Computed values

Crystal  Space group  Method  Sc 3d orbital occupancy per atom  Centre of gravity of the occupied Sc 3d states with respect to the Fermi energy [eV]  Mn 3d orbital occupancy per atom  Centre of gravity of the occupied Mn 3d states with respect to the Fermi energy [eV]  Ru 4d orbital occupancy per atom  Centre of gravity of the occupied Ru 4d states with respect to the Fermi energy [eV]
Sc6MnRu5  No. 71  r2SCAN  1.8  -1.85  5.5  -3.26  7.6  -1.78